Computed values

compound & symmetry & method & result \\
\hline
L21 ScCu₂Al & - & DFT-r2SCAN & first-neighbor distance r(Cu–Al) 2.67 Å; first-neighbor distance r(Sc–Cu) 2.67 Å \\
Zr₆CuSb₂ & P-62m & DFT-r2SCAN & first-neighbor distance r(Zr–Cu) 2.65 Å; first-neighbor distance r(Zr–Sb) 2.99 Å \\
monostrontium ruthenate & R-3c & DFT-r2SCAN & first-neighbor distance r(Ru–O) 1.99 Å; first-neighbor distance r(Sr–O) 2.50 Å \\
TmCoGa₅ & P4/mmm & DFT-r2SCAN & first-neighbor distance r(Co–Ga) 2.44 Å; NN Ga–Ga separation 2.55 Å; first-neighbor distance r(Tm–Ga) 2.94 Å \\
NaPu(CO3)2 & Pmc21 & r²SCAN+U & first-neighbor distance r(C–O) 1.28 Å; first-neighbor distance r(Na–O) 2.30 Å; first-neighbor distance r(Pu–O) 2.45 Å \\
KNiUS₃ & Cmcm & DFT-r2SCAN & first-neighbor distance r(Ni–S) 2.26 Å; first-neighbor distance r(U–S) 2.67 Å; first-neighbor distance r(K–S) 3.23 Å \\
ScZrAg & Cmcm & DFT-r2SCAN & first-neighbor distance r(Sc–Ag) 2.96 Å; first-neighbor distance r(Zr–Ag) 3.05 Å \\
La₆Sb₃P₂Te & C2/m & r²SCAN+rVV10 & first-neighbor distance r(La–P) 3.05 Å; first-neighbor distance r(La–Sb) 3.15 Å; first-neighbor distance r(La–Te) 3.22 Å \\
Sr₃Mg₃Ag₂ & Pnma & DFT-r2SCAN & first-neighbor distance r(Mg–Ag) 2.87 Å; first-neighbor distance r(Sr–Ag) 3.37 Å; first-neighbor distance r(Sr–Mg) 3.38 Å \\
CsLi₂TlBr₆ & P1 & r²SCAN+rVV10 & first-neighbor distance r(Li–Br) 2.45 Å; first-neighbor distance r(Tl–Br) 2.70 Å; first-neighbor distance r(Cs–Br) 3.57 Å \\
Rh₂CuZn & C2/m & DFT-r2SCAN & first-neighbor distance r(Rh–Cu) 2.60 Å; first-neighbor distance r(Rh–Zn) 2.60 Å \\
Rb₂PaPuSe₄ & P2/m & r²SCAN+rVV10 & first-neighbor distance r(Pa–Se) 2.90 Å; first-neighbor distance r(Pu–Se) 2.98 Å; first-neighbor distance r(Rb–Se) 3.39 Å \\